Computed values

formula  space group  functional  remark  result
orthorhombic ZrPtSi  Pnma, #62  HSE06 with spin–orbit coupling  -  300 K conductivity-to-relaxation-time ratio (undoped) 20 ×10¹⁸ per Ω m s; 600 K conductivity-to-relaxation-time ratio (undoped) 25 ×10¹⁸ per Ω m s; 900 K conductivity-to-relaxation-time ratio (undoped) 31 ×10¹⁸ per Ω m s
orthorhombic CaPtGe2  Immm, #71  r²SCAN with spin–orbit coupling  The undoped crystal's own electrons and holes change the coefficient by 10 μV/K or more up to 10²¹ per cm³ at 300 K, up to 10²¹ at 600 K and up to 10²¹ at 900 K, and the second set's often at heavier doping and lower temperature too. Those values, of which some even have their sign reversed, hang on the overlap, and on giving electrons and holes the same relaxation time. HSE06 gives these bands no gap  intrinsic σ/τ along the a axis at 300 K 430 ×10¹⁸ per Ω m s; intrinsic σ/τ along the a axis at 600 K 430 ×10¹⁸ per Ω m s; intrinsic σ/τ along the a axis at 900 K 430 ×10¹⁸ per Ω m s; undoped electrical conductivity over relaxation time along the b axis at 300 K 110 ×10¹⁸ per Ω m s; undoped electrical conductivity over relaxation time along the b axis at 600 K 110 ×10¹⁸ per Ω m s; undoped electrical conductivity over relaxation time along the b axis at 900 K 110 ×10¹⁸ per Ω m s
trigonal Sb2Te3  P-3m1, #164  r²SCAN with spin–orbit coupling  The undoped crystal's own electrons and holes change the coefficient by 10 μV/K or more up to 10¹⁸ per cm³ at 300 K, up to 10¹⁹ at 600 K and up to 10²⁰ at 900 K, and the second set's often at heavier doping and lower temperature too. Those values hang on the gap, and on giving electrons and holes the same relaxation time. r2SCAN usually makes a gap too narrow. HSE06 gives these bands a gap of 0.16 eV  300 K conductivity-to-relaxation-time ratio (undoped) 0.20 ×10¹⁸ per Ω m s; 600 K conductivity-to-relaxation-time ratio (undoped) 1.1 ×10¹⁸ per Ω m s; 900 K conductivity-to-relaxation-time ratio (undoped) 3.1 ×10¹⁸ per Ω m s
monoclinic KTiPSe5  C2/m, #12  HSE06 with spin–orbit coupling  -  900 K conductivity-to-relaxation-time ratio (undoped) 0.00042 ×10¹⁸ per Ω m s
orthorhombic HfPtSi  Pnma, #62  r²SCAN with spin–orbit coupling  The undoped crystal's own electrons and holes change the coefficient by 10 μV/K or more up to 10²⁰ per cm³ at 300 K, up to 10²¹ at 600 K and up to 10²¹ at 900 K, and the second set's often at heavier doping and lower temperature too. Those values, of which some even have their sign reversed, hang on the overlap, and on giving electrons and holes the same relaxation time. HSE06 gives these bands no gap  300 K conductivity-to-relaxation-time ratio (undoped) 17 ×10¹⁸ per Ω m s; 600 K conductivity-to-relaxation-time ratio (undoped) 23 ×10¹⁸ per Ω m s; 900 K conductivity-to-relaxation-time ratio (undoped) 30 ×10¹⁸ per Ω m s
orthorhombic Ca3In2P4  Pnnm, #58  r²SCAN with spin–orbit coupling  -  intrinsic σ/τ along the a axis at 600 K 6.9e-05 ×10¹⁸ per Ω m s; intrinsic σ/τ along the a axis at 900 K 0.0046 ×10¹⁸ per Ω m s; undoped electrical conductivity over relaxation time along the b axis at 600 K 2.5e-05 ×10¹⁸ per Ω m s; undoped electrical conductivity over relaxation time along the b axis at 900 K 0.0018 ×10¹⁸ per Ω m s; undoped electrical conductivity over relaxation time along the c axis at 600 K 0.00011 ×10¹⁸ per Ω m s; undoped electrical conductivity over relaxation time along the c axis at 900 K 0.0092 ×10¹⁸ per Ω m s
tetragonal Sr2Ca2BiSbO  I4mm, #107  r²SCAN with spin–orbit coupling  The undoped crystal's own electrons and holes change the coefficient by 10 μV/K or more up to 10¹⁸ per cm³ at 900 K, and the second set's often at heavier doping and lower temperature too. Those values hang on the gap, and on giving electrons and holes the same relaxation time. r2SCAN usually makes a gap too narrow. HSE06 gives these bands a gap of 0.90 eV  600 K conductivity-to-relaxation-time ratio (undoped) 0.0031 ×10¹⁸ per Ω m s; 900 K conductivity-to-relaxation-time ratio (undoped) 0.057 ×10¹⁸ per Ω m s
tetragonal AgCuHgSnS4  I-4, #82  HSE06 with spin–orbit coupling  -  intrinsic σ/τ along the a axis at 600 K 0.0043 ×10¹⁸ per Ω m s; intrinsic σ/τ along the a axis at 900 K 0.085 ×10¹⁸ per Ω m s; undoped electrical conductivity over relaxation time along the c axis at 600 K 0.0046 ×10¹⁸ per Ω m s; undoped electrical conductivity over relaxation time along the c axis at 900 K 0.089 ×10¹⁸ per Ω m s
hexagonal WSe2  P63mc, #186  r²SCAN with spin–orbit coupling  The undoped crystal's own electrons and holes change the coefficient by 10 μV/K or more up to 10¹⁸ per cm³ at 900 K, and the second set's often at heavier doping and lower temperature too. Those values hang on the gap, and on giving electrons and holes the same relaxation time. r2SCAN usually makes a gap too narrow. HSE06 gives these bands a gap of 1.46 eV  intrinsic σ/τ along the a axis at 600 K 0.00020 ×10¹⁸ per Ω m s; intrinsic σ/τ along the a axis at 900 K 0.015 ×10¹⁸ per Ω m s
orthorhombic Hg3CdTe4  Pmn21, #31  r²SCAN with spin–orbit coupling  The undoped crystal's own electrons and holes change the coefficient by 10 μV/K or more up to 10¹⁹ per cm³ at 300 K, up to 10¹⁹ at 600 K and up to 10²⁰ at 900 K, and the second set's often at heavier doping and lower temperature too. Those values, of which some even have their sign reversed, hang on the gap, and on giving electrons and holes the same relaxation time. r2SCAN can close a real gap  intrinsic σ/τ along the a axis at 300 K 0.52 ×10¹⁸ per Ω m s; intrinsic σ/τ along the a axis at 600 K 1.4 ×10¹⁸ per Ω m s; intrinsic σ/τ along the a axis at 900 K 2.4 ×10¹⁸ per Ω m s; undoped electrical conductivity over relaxation time along the b axis at 300 K 0.51 ×10¹⁸ per Ω m s; undoped electrical conductivity over relaxation time along the b axis at 600 K 1.3 ×10¹⁸ per Ω m s; undoped electrical conductivity over relaxation time along the b axis at 900 K 2.4 ×10¹⁸ per Ω m s
tetragonal Hf2TiNi4Sb4  I-42m, #121  HSE06 with spin–orbit coupling  -  intrinsic σ/τ along the a axis at 600 K 0.011 ×10¹⁸ per Ω m s; intrinsic σ/τ along the a axis at 900 K 0.20 ×10¹⁸ per Ω m s; undoped electrical conductivity over relaxation time along the c axis at 600 K 0.0069 ×10¹⁸ per Ω m s; undoped electrical conductivity over relaxation time along the c axis at 900 K 0.14 ×10¹⁸ per Ω m s
tetragonal Mg3PN  P4/mbm, #127  r²SCAN with spin–orbit coupling  -  900 K conductivity-to-relaxation-time ratio (undoped) 3.3e-05 ×10¹⁸ per Ω m s